Calculated properties

[r²SCAN] monoclinic Sc2HfP3 (C2/m): plasma energy = 4.50 eV, square root of the mean-square Fermi velocity = 7.60 ×10⁵ m/s, ρλ = 18.9 ×10⁻¹⁶ Ω m², lowest free-carrier plasma energy = 4.18 eV, ħω_p (max) = 4.77 eV, ρλ along the most favorable axis = 17.3 ×10⁻¹⁶ Ω m²